We ran PET-MAD-S 1.6+D3(BJ) (machine-learned potential) on carobbiite (potassium fluoride) and found that its unit-cell volume (Z = 4) is 147.8 Å³. We ran PET-OMat-S (machine-learned potential) on In₂Ga₃N₄Sb in R3m and found that its unit-cell volume (hexagonal axes, Z = 3) is 502.9 Å³. When Tl₃YS₃ in P2₁/m is calculated with r2SCAN+rVV10, the unit-cell volume is 397.3 Å³, the number of formula units Z is 2 and the volume per atom is 28.38 Å³. When K₂EuBr₄ in Pbam is calculated with r2SCAN+rVV10, the unit-cell volume (14 atoms) is 491.3 Å³ and the volume per atom is 35.09 Å³.